First-principles data

orthorhombic Sr3TeS2 [Immm], Te_i
functional: DD-RSH-CAM
double donor level (2+/+) above Ev: 0.23 eV
double donor level (2+/+) below Ec: 3.04 eV

orthorhombic potassium sodium sulfide (KNaS) [Pnma], H_i
functional: DD-RSH-CAM
transition level (+/-) above Ev: 3.39 eV
transition level (+/-) below Ec: 1.50 eV

monoclinic ZrO2 [P21/c], interstitial Na
functional: r²SCAN with HSE06 band edges
remark: further charges may be stable
donor level (+/0) above Ev: 4.69 eV
donor ionization energy (+/0): 0.51 eV

beta-Si3N4, C_Si-V_N pair
functional: HSE06
remark: C_Si–v_N can rearrange into a lower defect
transition level (3+/+) above Ev: 0.79 eV
transition level (3+/+) below Ec: 4.98 eV
donor level (+/0) above Ev: 3.11 eV
donor ionization energy (+/0): 2.67 eV
acceptor ionization energy (0/-): 3.66 eV
acceptor level (0/-) below Ec: 2.12 eV

orthorhombic ZrP2O7 [Pnnm], S_O, site 8h at 0.2 0.93 0.27
functional: DD-RSH-CAM
remark: The perfect crystal gains by a distortion that a defect or a carrier set off in another calculation, so it is probably unstable at 0 K, and these numbers are for the undistorted form
double donor level (2+/+) above Ev: 2.00 eV
double donor level (2+/+) below Ec: 7.02 eV
donor level (+/0) above Ev: 3.31 eV
donor ionization energy (+/0): 5.70 eV
acceptor ionization energy (0/-): 7.82 eV
acceptor level (0/-) below Ec: 1.20 eV

Ag4HgGe2S7 [Cc], Ge vacancy, site 4a at 0.35 0.33 0.78
functional: HSE06
remark: further charges may be stable
transition level (0/2-) above Ev: 1.15 eV

Ba2MgBi2 [Cmc21], interstitial Ba
functional: DD-RSH-CAM
remark: further charges may be stable
double donor level (2+/+) above Ev: 1.02 eV
double donor level (2+/+) below Ec: 0.03 eV
donor level (+/0) above Ev: 1.06 eV
donor ionization energy (+/0): 0.00 eV

monoclinic RhSbP [P2_1/c], V_Sb
functional: r²SCAN with HSE06 band edges
remark: further charges may be stable
acceptor ionization energy (0/-): 0.54 eV
acceptor level (0/-) below Ec: 0.19 eV

orthorhombic hafnium tin sulfide (HfSnS3) [Pnma], H_i
functional: r²SCAN+rVV10 with HSE06 band edges
transition level (+/-) above Ev: 1.27 eV
transition level (+/-) below Ec: 0.40 eV

cubic hafnium sulfide (HfS2) [Fd-3m], H_i
functional: r²SCAN with HSE06 band edges
donor level (+/0) above Ev: 1.43 eV
donor ionization energy (+/0): 0.00 eV

Na5Nd4Si4O16F [I-4], Mg on Nd's site
functional: HSE06
remark: further charges may be stable; 4f levels left out
acceptor ionization energy (0/-): 1.03 eV
acceptor level (0/-) below Ec: 5.29 eV

ZnAs2 [P43212], interstitial H
functional: HSE06
transition level (+/-) above Ev: 1.21 eV
transition level (+/-) below Ec: 0.52 eV

cubic Y2(CO3)3 [I2_13], N_O, site 24c at 0.0 0.37 0.27
functional: r²SCAN with HSE06 band edges
acceptor ionization energy (0/-): 3.21 eV
acceptor level (0/-) below Ec: 4.52 eV

amorphous Ge2As3Se5, holes trapped by the film itself, mean over sites
functional: r2SCAN
remark: the same calculation in HSE06 missed its lab check; a learned potential made the glass
double donor level (2+/+) above Ev: 0.13 eV
donor level (+/0) above Ev: 0.04 eV
transition level (2+/0) above Ev: 0.09 eV

tetragonal Ba3InSe4Br [I4/mcm], H_i
functional: HSE06
transition level (+/-) above Ev: 2.01 eV
transition level (+/-) below Ec: 1.14 eV

alpha-quartz SiO2 [P3_221], O_i
functional: HSE06
donor level (+/0) above Ev: 1.12 eV
donor ionization energy (+/0): 6.67 eV
acceptor ionization energy (0/-): 4.13 eV
acceptor level (0/-) below Ec: 3.65 eV
double acceptor level (-/2-) above Ev: 4.56 eV
double acceptor level (-/2-) below Ec: 3.22 eV

rhombohedral thallium bismuth telluride (TlBiTe2) [R-3m], N_Te
functional: r²SCAN+rVV10 with HSE06 band edges
acceptor ionization energy (0/-): 0.00 eV
acceptor level (0/-) below Ec: 0.67 eV

cubic magnesium bismuth nitride (Mg3BiN) [Pm-3m], O_N
functional: r²SCAN with HSE06 band edges
remark: further charges may be stable
donor level (+/0) above Ev: 1.26 eV
donor ionization energy (+/0): 0.00 eV

tetragonal copper magnesium tin telluride (Cu2MgSnTe4) [I-42m], Mg_Cu
functional: HSE06
donor level (+/0) above Ev: 0.90 eV
donor ionization energy (+/0): 0.03 eV

tetragonal K4Nb8SiO18(PO4)4 [P-4m2], Ba_K, site 1a at 0 0 0
functional: r²SCAN with HSE06 band edges
remark: further charges may be stable; By its imaginary polar vibration the perfect crystal would distort at 0 K, and these numbers are for the undistorted form
donor level (+/0) above Ev: 3.48 eV
donor ionization energy (+/0): 0.00 eV

orthorhombic calcium titanium oxide (Ca2TiO4) [Pnma], Sm_Ca, site 4c at 0.22 0.25 0.49
functional: r²SCAN with HSE06 band edges
remark: further charges may be stable; 4f levels left out
donor level (+/0) above Ev: 4.45 eV
donor ionization energy (+/0): 1.38 eV

monoclinic AgIn(SO4)2 [C2/m], Ag_In
functional: HSE06
remark: further charges may be stable
double acceptor level (-/2-) above Ev: 1.83 eV
double acceptor level (-/2-) below Ec: 2.48 eV

orthorhombic As2O5 [P2_12_12_1], Si_As, site 4a at 0.12 0.03 0.28
functional: HSE06
remark: further charges may be stable
acceptor ionization energy (0/-): 0.76 eV
acceptor level (0/-) below Ec: 3.01 eV

MgCdSi2As4 [I-4], Cd vacancy
functional: HSE06
double acceptor level (-/2-) above Ev: 0.65 eV
double acceptor level (-/2-) below Ec: 1.23 eV

ScAlCO [P63mc], interstitial H
functional: HSE06
transition level (+/-) above Ev: 1.79 eV
transition level (+/-) below Ec: 0.38 eV

tetragonal ordered ZnTe0.5Se0.5 [I-42d], Li_Zn
functional: DD-RSH-CAM
acceptor ionization energy (0/-): 0.06 eV
acceptor level (0/-) below Ec: 2.74 eV

zinc-blende GaP [F-43m], S_P-V_Ga pair
functional: HSE06
remark: at or just beyond a band edge in HSE06
donor level (+/0) above Ev: -0.04 eV
donor ionization energy (+/0): 2.28 eV

monoclinic Ca(SCN)2 [C2/c], N_S
functional: HSE06
donor level (+/0) above Ev: 0.83 eV
donor ionization energy (+/0): 3.76 eV
acceptor ionization energy (0/-): 1.42 eV
acceptor level (0/-) below Ec: 3.18 eV

stannite Ag2CdSnS4, H_i
functional: HSE06
remark: further charges may be stable
transition level (+/-) above Ev: 1.27 eV
transition level (+/-) below Ec: 0.04 eV

diamond cubic Si, Se_Si-V_Si pair
functional: r2SCAN
remark: at or just beyond a band edge in HSE06
double donor level (2+/+) above Ev: -0.12 eV

monoclinic yttrium bismuth oxide (YBiO4) [P2/c], V_Y
functional: HSE06
triple donor level (3+/2+) above Ev: 0.74 eV
triple donor level (3+/2+) below Ec: 1.42 eV
double donor level (2+/+) above Ev: 0.99 eV
double donor level (2+/+) below Ec: 1.17 eV
transition level (-/3-) above Ev: 1.93 eV
transition level (-/3-) below Ec: 0.23 eV

orthorhombic Mg2(BO3)F [Pnma], V_F
functional: HSE06
remark: further charges may be stable
donor level (+/0) above Ev: 4.26 eV
donor ionization energy (+/0): 2.28 eV
acceptor ionization energy (0/-): 5.10 eV
acceptor level (0/-) below Ec: 1.44 eV